Calculations on La2RhPdB2N2 (space group P-4m2, no. 115) with PET-OMat-S (machine-learned potential) yield a unit cell volume of 114.8 Å³ and a number of formula units Z of 1.
With MACE-MPA-0 (machine-learned potential), we obtain for In3PSb2 (space group Cmmm, no. 65) (remark: doubtful: the cell's symmetry or starting geometry may have kept it from a lower structure) a unit cell volume of 630.5 Å³ and a number of formula units Z of 4.
Calculations on FeCo3N4 (space group P-43m) with DFT (r2SCAN) yield a unit cell volume (Z = 1) of 74.97 Å³.
With DFT (PBE), we obtain for Na2Zn2O3 (space group P21/c) a unit cell volume (Z = 2) of 186.1 Å³.
Calculations on TaInF5 (space group Immm, no. 71) with PBE+D3(BJ) yield a unit cell volume (14 atoms) of 282.1 Å³.
Calculations on RbK4Bi2 (space group R-3m, no. 166) with r2SCAN+rVV10 yield a unit cell volume (hexagonal axes) of 1857 Å³ and a number of formula units Z of 6.
Calculations on BaU2Te6 (space group Immm) with DFT (PBE) yield a cell volume of 620.8 Å³ and a number of atoms in the cell of 18.
With DFT (r2SCAN), we obtain for Bi4Ti3O12 (bismuth titanate) (space group R3, no. 146) a conventional cell volume (hexagonal axes, 57 atoms) of 735.3 Å³.
With DFT (r2SCAN), we obtain for Sr2Nd2O5 (space group Cmcm, no. 63) a unit cell volume (36 atoms) of 606.6 Å³.
With DFT (LDA), we obtain for Ag3BiS4 (space group I-42m, no. 121) a conventional cell volume (Z = 2) of 372.3 Å³.
Calculations on HfTiSi (space group I4/mmm, no. 139) with GAM yield a unit cell volume of 194.9 Å³ and a number of formula units Z of 4.
With TM, we obtain for HfGe (space group Fm-3m, no. 225) a unit cell volume of 154.9 Å³ and a number of formula units Z of 4.